First-principles data

| Formula | Space group | Functional | Bulk modulus B [GPa] |
|---|---|---|---|
| C18H20N4NiO6 | P-1 | r2SCAN+rVV10 | 25 |